DFT-HSE06 gives tetragonal IrBa2O4 in #139 (-1.5% uniaxial strain along [110]) a lowest optical phonon at the zone centre (negative if imaginary) of 91.63 cm⁻¹.

r2SCAN+rVV10 predicts that C24H28B2N16O2Sr in P-1 has a distance to the next valence band of 0.04 eV.

DFT (LDA) predicts that Sc5Se6 in C2/m (compare: mixture) has a volume in LDA of 20.25 Å³ per atom and a formation energy in LDA of -1.819 eV per atom.

DFT-r2SCAN gives rhombohedral IrLiS2 in #166 a mean electronic relative permittivity of 9.551 and a long-wavelength refractive index (mean over directions) of 3.091.

r2SCAN with HSE06 band edges gives a Si dopant on a N site (SiN) in triclinic CrSr2N3 in #2 (site 2i at 0.31 0.92 0.49) a zero phonon line (hole capture at charge -1) of 1.23 eV, a relaxation energy (hole capture at charge -1) of 0.32 eV, a mean phonon energy (hole capture at charge -1) of 64 meV, a lower bound on the Huang Rhys factor (hole capture at charge -1) of 5.0, a classical barrier to nonradiative capture (hole capture at charge -1) of 0.64 eV and an emission peak if radiative (hole capture at charge -1) of 0.91 eV.

r2SCAN+rVV10 gives triclinic C26H29HgNO3 in #1 a theoretical band gap of 3.0 eV.

DFT-r2SCAN predicts that V4GaAl in P4/mmm has a volume of 14 Å³/atom.

DFT-r2SCAN predicts that amorphous Se0.49Ge0.28S0.23 (remark: a learned potential made the glass) has a static dielectric constant of 7.458.

r2SCAN+U predicts that a neutral Mn monovacancy (VMn) in tetragonal Ti2MnO6 in #136 (Mn-rich) has a defect formation energy of 9.3 eV.

DFT-r2SCAN predicts that hexagonal Nb4GeC3 in #194 has a shear modulus of 132 GPa, a Young's modulus of 335 GPa, a Poisson ratio of 0.27, a density of 7.78 g/cm³, a hydrostatic bulk modulus of 237 GPa and a universal anisotropy index of 0.31.

DFT-PBEsol gives cubic ordered Hf0.25Zr0.75C in #221 a net moment of 0.0 μB/atom.

r2SCAN with HSE06 band edges gives a N dopant on an O site (NO) in tetragonal calcium chromate in #141 a transition level above valence band (0/-1) of 2.57 eV and a transition level below conduction band (0/-1) of 1.13 eV.

DFT (LDA) gives orthorhombic BaAsF in #63 (remark: doubtful) a density of states within about 0.2 eV of the Fermi level of 0.168 states/eV per atom.

r2SCAN with HSE06 band edges predicts that a Nb dopant on a Ti site (NbTi) in 6H-barium titanate (site 2a at 0 0 0) (remark: further charges may be stable; The perfect crystal gains by a distortion that a defect or a carrier set off in another calculation, so it is probably unstable at 0 K, and these numbers are for the undistorted form) has a unpaired electrons (charge +1) of 0.00 and a unpaired electrons (charge 0) of 1.

DFT-r2SCAN gives trigonal Ge5Si in #156 a lattice constant a of 3.981 Å, a lattice constant c of 9.744 Å, a density of 4.857 g/cm³, a mean distance to the nearest neighbour of 2.426 Å, a shortest distance from Ge to its first shell of neighbours of 2.399 Å and a longest distance from Ge to its first shell of neighbours of 2.460 Å.

r2SCAN+rVV10 gives rhombohedral RaCs6I8 in #148 an energy above hull of 52 meV/atom, a cohesive energy of 3.00 eV/atom, a density of 4.15 g/cm³ and a formation energy with spin-orbit coupling of -1.789 eV/atom.

r2SCAN+rVV10 predicts that triclinic C10H11N3OS in #2 has a distance to the next valence band of 0.00 eV.

DFT-r2SCAN gives tetragonal SnAg3Sc4 in #123 a states at the Fermi level of 0.76 per eV per atom.

DFT-r2SCAN gives monoclinic Pa2Y5O12 in #12 an electron mass (along b) of 4.3 m_e.

DFT-r2SCAN gives orthorhombic FeMn5 in #65 a mean on site force constant (Mn) of 120 N/m and a mean on site force constant (Fe) of 142 N/m.

DFT-HSE06 gives orthorhombic mercury sulfide in #62 a theoretical least direct gap of 2.99 eV. In experiments on HgS (α (cinnabar, hexagonal), P3121), the band gap is 2.0 eV.

DD-RSH-CAM with spin-orbit coupling gives monoclinic BiSrO3 a theoretical excess of the least direct gap over the band gap by DD-RSH-CAM of 0.91 eV.

r2SCAN+rVV10 gives C24H20N2O12 in P-1 an elastic constant (C45) of -2.9 GPa, an elastic constant (C46) of -5.2 GPa and an elastic constant (C56) of 1.9 GPa.

DFT-HSE06 predicts that interstitial H in SrGa2O4 in P21/c has a transition level above valence band (+1/-1) of 4.22 eV and a transition level below conduction band (+1/-1) of 0.71 eV.